Simulation summary

Formula, Symmetry, Method, Result
orthorhombic NS2Y3, Immm, r²SCAN, per-atom electron population of the occupied Y(4d) states 1.8; EF-referenced center of mass of the occupied Y 4d partial DOS -3.63 eV; per-atom electron population of the occupied N(2p) states 4.2; EF-referenced center of mass of the occupied N 2p partial DOS -3.85 eV; per-atom electron population of the occupied S(3p) states 4.6; EF-referenced center of mass of the occupied S 3p partial DOS -5.38 eV
tetragonal Ag6CrO8Si, I4_1/amd, r²SCAN, per-atom electron population of the occupied Ag(4d) states 9.8; EF-referenced center of mass of the occupied Ag 4d partial DOS -3.05 eV; per-atom electron population of the occupied Cr(3d) states 4.0; EF-referenced center of mass of the occupied Cr 3d partial DOS -5.39 eV; per-atom electron population of the occupied Si(3p) states 0.9; EF-referenced center of mass of the occupied Si 3p partial DOS -5.71 eV